Calculated properties

Within r2SCAN, SrZr2N3 (Immm) is found to have an average interband contribution to Im(ε) in the 800–2500 nm range of 6.2.
NbRh2Al3 (P4/mmm) was studied in PBEsol+DMFT, where its maximum PM-phase persistent d-shell moment equals 0.047 μB, its largest instantaneous d-electron local moment equals 1.711 μB and its quasiparticle mass renormalisation equals 1.088.
Within r2SCAN, YMn8Fe4 (Cm) is found to have a magnetization M of 0.11 Bohr magnetons per atom.
Within r2SCAN, V4InGeC2 (P-6m2) is found to have an average interband contribution to Im(ε) in the 800–2500 nm range of 36.
Mobile electrons in RbCa2Nb3O10 (P4/mmm) was studied in r2SCAN + spin-orbit coupling, where its 300 K Seebeck coefficient when doped to 1e+18 carriers per cubic centimeter equals -443 μV K⁻¹, its 300 K Seebeck coefficient when doped to 1e+19 carriers per cubic centimeter equals -247 μV K⁻¹, its 300 K Seebeck coefficient when doped to 1e+20 carriers per cubic centimeter equals -97 μV K⁻¹ and its 300 K Seebeck coefficient when doped to 1e+21 carriers per cubic centimeter equals -21 μV K⁻¹.
K2Pb(CO3)2 (R-3m) was studied in r2SCAN, where its electron effective mass for density of states calculations equals 1.4 m_e, its effective density of states in the conduction band at 300 K equals 4.1e+19 per cm³, its energy distance from the lowest conduction band to the next equals 1.94 eV, its mh* equals 2.6 m_e, its DOS effective mass m*_DOS (holes) equals 3.6 m_e and its hole effective density of states (Nv) at 300 K equals 1.7e+20 per cm³.
Within r2SCAN, the (100) surface of Mg6Pt (Cmcm) is found to have a work function Φ of 3.45 eV.
Within r2SCAN+rVV10, a-Ta27.3Al1.7O70.9 (remark: a learned potential made the glass; this method failed its lab check; its conductivities tend to be low) is found to have a thermal conductivity (Allen-Feldman, 600 K) of 0.820 W/m·K.
Within r2SCAN, ordered NiGe0.25Si0.75 (P2_1/m) is found to have an elastic modulus c11 of 277 GPa, an elastic modulus c12 of 168 GPa, an elastic modulus c13 of 101 GPa, an elastic modulus c22 of 225 GPa, an elastic modulus c23 of 141 GPa and an elastic modulus c33 of 236 GPa.
MgLuNO (Pmma) was studied in HSE06, where its lowest q = 0 optical phonon frequency ν_opt (minus sign if imaginary) equals 34.94 cm^-1.
Within r2SCAN+rVV10, CaYCuTe2Se (Cmcm) is found to have an a-axis electron effective mass of 0.34 m_e, an effective mass of electrons along the crystallographic b axis of 0.90 m_e and a conduction-band effective mass along c of 0.97 m_e.
A vacancy on the Ta sublattice in AgTaO3 (R-3c) (chemical potentials set by the host's decomposition products) was studied in r2SCAN with HSE06 band edges, where its charge-state -5 formation energy (EF at the VB maximum) equals 10.72 eV.